Computed values

HSE06 gives hexagonal WNiP2 (P63/mmc) a conventional cell volume of 105.9 Å³ and a number of atoms in the cell of 8.
rev-vdW-DF2 gives monoclinic PdPtSe2S2 (P21) a conventional cell volume of 251.8 Å³ and a number of formula units Z of 2.
PBEsol gives Sb2O3 (P42/mcm) a conventional cell volume (10 atoms) of 146.5 Å³.
MACE-MPA-0 (machine-learned potential) gives tetragonal Hg4ZnSe5 (I-4) a conventional cell volume of 587.6 Å³ and a number of formula units Z of 2.
r²SCAN+rVV10 predicts that tetragonal YLaAs (I4/mmm) has a conventional cell volume (Z = 4) of 307.8 Å³.
MACE-MPA-0 (machine-learned potential) gives tetragonal Zr4HfC4N (I4/mmm) a conventional cell volume (20 atoms) of 257.3 Å³.
MACE-MPA-0 (machine-learned potential) gives ilmenite KSbO3 a conventional cell volume (hexagonal axes, Z = 6) of 479.8 Å³ and a volume per atom of 15.99 Å³.
LDA gives tetragonal AuRb2K3O2Te (P-4m2) a conventional cell volume (Z = 1) of 261.9 Å³ and a volume per atom of 29.10 Å³.
r2SCAN gives tetragonal VLiNaKSe4 (I-4) a conventional cell volume (16 atoms) of 439.5 Å³.
SevenNet-l3i5 (machine-learned potential) predicts that orthorhombic WVN2 (Pmm2) has a conventional cell volume (4 atoms) of 38.70 Å³.
r2SCAN gives Cs2SnF6 (P-3m1) a conventional cell volume (9 atoms) of 173.3 Å³.
PBEsol gives GaF3 (R-3c) a conventional cell volume (hexagonal axes, Z = 6) of 281.2 Å³.
r²SCAN+rVV10 gives monoclinic VTl2LiBr6 (C2/m) a conventional cell volume of 562.4 Å³ and a number of formula units Z of 2.
SevenNet-l3i5 (machine-learned potential) gives orthorhombic Zr2PbBaO6 (Amm2) a conventional cell volume of 306.8 Å³ and a number of atoms in the cell of 20.
r2SCAN predicts that orthorhombic Al6Fe6Ti (Immm) has a conventional cell volume of 348.9 Å³ and a number of formula units Z of 2.
r2SCAN gives KCd2GaO4 (I-42m) a conventional cell volume of 237.6 Å³, a number of formula units Z of 2 and a volume per atom of 14.85 Å³.
r2SCAN predicts that face-centered cubic Rh has a conventional cell volume (4 atoms) of 55.07 Å³.
r2SCAN predicts that tetragonal GaCs2H4I (I-42m) has a conventional cell volume of 433.8 Å³ and a number of atoms in the cell of 16.
AM05 gives hexagonal Ga2Au3Ba (P6/mmm) a conventional cell volume (6 atoms) of 126.7 Å³ and a volume per atom of 21.12 Å³.
r²SCAN+rVV10 gives rhombohedral PaCaCl6 (R-3) a conventional cell volume (hexagonal axes) of 689.5 Å³ and a number of formula units Z of 3.
PET-OMAD-S (machine-learned potential) predicts that La2Sc2GeSi (I4mm) has a conventional cell volume (12 atoms) of 294.5 Å³.
r2SCAN predicts that FeIr3 (P63/mmc) has a conventional cell volume (Z = 2) of 110.1 Å³.
PBEsol predicts that tetragonal AlMo4Ti5 (P4/mmm) has a conventional cell volume of 154.6 Å³ and a number of atoms in the cell of 10.
r2SCAN predicts that hexagonal CoCrAs (P-62m) has a conventional cell volume (9 atoms) of 119.6 Å³.
PET-OMat-S (machine-learned potential) gives cubic Pd4ZrSc (F-43m) a conventional cell volume of 419.6 Å³ and a number of atoms in the cell of 24.
PBE predicts that RhCu3 (R-3m) has a conventional cell volume (hexagonal axes, 12 atoms) of 151.4 Å³ and a volume per atom of 12.62 Å³.
PBEsol gives rhombohedral Al3BP4 (R3m) a conventional cell volume (hexagonal axes, Z = 3) of 437.1 Å³.
PET-OMat-S (machine-learned potential) gives orthorhombic NiIrSc2 (Cmmm) a conventional cell volume (Z = 2) of 131.2 Å³.
r2SCAN gives trigonal Nb2Ta6Zr (P-3m1) a conventional cell volume of 166.8 Å³ and a number of atoms in the cell of 9.
r2SCAN gives tetragonal Rh5FeMn4 (P4/mmm) a conventional cell volume (10 atoms) of 138.0 Å³ and a volume per atom of 13.80 Å³.
MS1 predicts that rhombohedral InAu2Ba (R-3m) has a conventional cell volume (hexagonal axes) of 332.4 Å³ and a number of atoms in the cell of 12.
MACE-MPA-0 (machine-learned potential) predicts that CSi7 (R3) has a conventional cell volume (hexagonal axes, 24 atoms) of 379.9 Å³.